First-principles data

With r2SCAN-L, we obtain for CsRuO3 (R-3m) (remark: doubtful: the average over energy may be far from the value at the Fermi level itself, and can even change the other way) a D(E) averaged from about 0.2 eV below to about 0.2 eV above E_F of 0.486 states/eV per atom.
Calculations on Ti3S3Se2Te (P3m1) with r2SCAN+rVV10 yield a D(E) averaged from about 0.2 eV below to about 0.2 eV above E_F of 0.304 states/eV per atom.
With AM05, we obtain for rhombohedral perovskite LaCuO3 (biaxially strained by +1% in the (0001) plane, cell otherwise fixed) a D(E) averaged from about 0.2 eV below to about 0.2 eV above E_F of 0.292 states/eV per atom.
Calculations on rhombohedral Ga5N4Sb (R3m, rhombohedral) (-0.5% (0001) biaxial strain) with MS-B86bl yield a D(E) averaged from about 0.2 eV below to about 0.2 eV above E_F of 0.133 states/eV per atom.
Calculations on the (110) surface of BaAu2 (I41/amd) (6.3 Å film) with hybrid DFT (HSE06) yield a D(E) averaged from about 0.2 eV below to about 0.2 eV above E_F of 0.147 states/eV per atom.
Calculations on tetragonal BaAg2AuZn (I4mm, tetragonal) with MS-B86bl yield a D(E) averaged from about 0.2 eV below to about 0.2 eV above E_F of 0.401 states/eV per atom.
With MGGAC, we obtain for trigonal ordered Si0.5Ge0.25Sn0.25 (P3m1, trigonal) (-2% (10-10) biaxial strain) a D(E) averaged from about 0.2 eV below to about 0.2 eV above E_F of 0.051 states/eV per atom.
Calculations on the (010) surface plane of orthorhombic Hf6CoPd2 (Amm2, orthorhombic) (6.9 Å thick film) with r2SCAN+rVV10 yield a D(E) averaged from about 0.2 eV below to about 0.2 eV above E_F of 1.051 states/eV per atom.
Calculations on trigonal MgLaPt2Zn2 (P-3m1, trigonal) with rev-vdW-DF2 yield a D(E) averaged from about 0.2 eV below to about 0.2 eV above E_F of 0.378 states/eV per atom.
Calculations on β-molybdenum digermanide (I4/mmm, tetragonal) (+1.6% axial strain in the [110] direction) with rSCAN yield a D(E) averaged from about 0.2 eV below to about 0.2 eV above E_F of 0.152 states/eV per atom and a Fermi velocity averaged over the Fermi surface of 4.075 10⁵ m/s.
With SCAN+rVV10, we obtain for orthorhombic ordered Si0.5Ge0.125Sn0.375 (Pmm2, orthorhombic) a D(E) averaged from about 0.2 eV below to about 0.2 eV above E_F of 0.022 states/eV per atom.
With SG4, we obtain for tetragonal TaPt8 (I4/mmm, tetragonal) a D(E) averaged from about 0.2 eV below to about 0.2 eV above E_F of 0.881 states/eV per atom.
Calculations on hexagonal AuCu (P-6m2, hexagonal) with SCAN yield a D(E) averaged from about 0.2 eV below to about 0.2 eV above E_F of 0.298 states/eV per atom and a Fermi velocity averaged over the Fermi surface of 11.35 10⁵ m/s.
Calculations on tetragonal SrHfCuAs2 (I-4m2, tetragonal) with vdW-DF2 yield a D(E) averaged from about 0.2 eV below to about 0.2 eV above E_F of 0.810 states/eV per atom.
Calculations on orthorhombic Ba2CuPdGe6 (Amm2, orthorhombic) with DFT-PBEsol yield a D(E) averaged from about 0.2 eV below to about 0.2 eV above E_F of 0.320 states/eV per atom, a G_H of 43.07 GPa, a VRH Young's modulus of 108.3 GPa, a Poisson's ratio ν_H in the Hill approximation of 0.257, a polycrystalline P-wave velocity of 4.330 km/s and an isotropic aggregate V_S of 2.475 km/s.
With DFT-PBEsol, we obtain for a (110) film of Hf2MnRh (about 9 Å thick, with Cu for the outermost Mn) a D(E) averaged from about 0.2 eV below to about 0.2 eV above E_F of 0.624 states/eV per atom.
With SCAN+rVV10, we obtain for rhombohedral CaPdZnGe (R3m, rhombohedral) a D(E) averaged from about 0.2 eV below to about 0.2 eV above E_F of 0.437 states/eV per atom and a Fermi velocity averaged over the Fermi surface of 5.955 10⁵ m/s.
With M11-L, we obtain for rhombohedral NaAgBr6 (R-3, rhombohedral) a D(E) averaged from about 0.2 eV below to about 0.2 eV above E_F of 1.016 states/eV per atom.
With DFT-PBEsol, we obtain for YZrF6 (Fm-3m) a D(E) averaged from about 0.2 eV below to about 0.2 eV above E_F of 0.849 states/eV per atom, a G_H of 22.07 GPa, a VRH Young's modulus of 60.86 GPa, a c11 of 224.8 GPa, a c12 of 13.32 GPa and a c44 of 0.82 GPa.
With vdW-DF3-opt2, we obtain for cubic LaZr (Pm-3m, cubic) (remark: doubtful) a D(E) averaged from about 0.2 eV below to about 0.2 eV above E_F of 1.464 states/eV per atom and a Fermi velocity averaged over the Fermi surface of 3.118 10⁵ m/s.
With DFT-PBEsol, we obtain for tetragonal Ba2LuWO6 (P4/mmm, tetragonal) (+2% axial strain in the [100] direction) a D(E) averaged from about 0.2 eV below to about 0.2 eV above E_F of 0.270 states/eV per atom, a total energy per atom referenced to zero strain of 4.158 meV atom⁻¹ and an applied uniaxial stress (σ > 0 for tension) of 4.777 GPa.
With hybrid DFT (HSE06), we obtain for 1T-palladium ditelluride a D(E) averaged from about 0.2 eV below to about 0.2 eV above E_F of 0.390 states/eV per atom and a Fermi velocity averaged over the Fermi surface of 7.155 10⁵ m/s.
With HSEsol, we obtain for YAu (Cmcm) a D(E) averaged from about 0.2 eV below to about 0.2 eV above E_F of 0.619 states/eV per atom and a Fermi velocity averaged over the Fermi surface of 4.103 10⁵ m/s.
With optB88-vdW, we obtain for a sheet of PdNb2S6 (C2/m) (2 layers) a D(E) averaged from about 0.2 eV below to about 0.2 eV above E_F of 0.166 states/eV per atom.
With TM, we obtain for monoclinic AgZnBi (C2/m, monoclinic) (+2.4% (010) biaxial strain) a D(E) averaged from about 0.2 eV below to about 0.2 eV above E_F of 0.271 states/eV per atom.
Calculations on trigonal platinum ditelluride (P-3m1, trigonal) (under uniaxial strain of +1% in the [11-20] direction, other dimensions fixed) with hybrid DFT (HSE06) yield a D(E) averaged from about 0.2 eV below to about 0.2 eV above E_F of 0.314 states/eV per atom, a Fermi velocity averaged over the Fermi surface of 5.311 10⁵ m/s, a total energy per atom referenced to zero strain of 1.319 meV atom⁻¹ and an applied uniaxial stress (σ > 0 for tension) of 1.611 GPa.
Calculations on cubic Ru3Si (Fm-3m, cubic) (fixed Fe3Si cell) with DFT (r2SCAN) yield a D(E) averaged from about 0.2 eV below to about 0.2 eV above E_F of 1.231 states/eV per atom and a Fermi velocity averaged over the Fermi surface of 2.552 10⁵ m/s.
With DFT (r2SCAN), we obtain for the (11-20) surface plane of rhombohedral BaCuZn2 (R3m, rhombohedral) (6.5 Å thick film) a D(E) averaged from about 0.2 eV below to about 0.2 eV above E_F of 0.430 states/eV per atom.
With MGGAC, we obtain for monoclinic Y2Co2CIn2 (C2/m, monoclinic) (5 GPa) a D(E) averaged from about 0.2 eV below to about 0.2 eV above E_F of 0.563 states/eV per atom.
Calculations on tetragonal Sr2CuN2 (I4/mmm, tetragonal) with rSCAN yield a D(E) averaged from about 0.2 eV below to about 0.2 eV above E_F of 0.753 states/eV per atom.
Calculations on monoclinic NbTe2 (C2/m) with r2SCAN+D3(BJ) yield a D(E) averaged from about 0.2 eV below to about 0.2 eV above E_F of 0.388 states/eV per atom.
Calculations on tetragonal Zn3Ir (I4/mmm, tetragonal) with HSEsol yield a D(E) averaged from about 0.2 eV below to about 0.2 eV above E_F of 0.244 states/eV per atom and a Fermi velocity averaged over the Fermi surface of 8.051 10⁵ m/s.